Calculated properties

## Co in P4132
MACE-MPA-0 (machine-learned potential) results
unit cell volume: 222.9 Å³
number of atoms in the cell: 20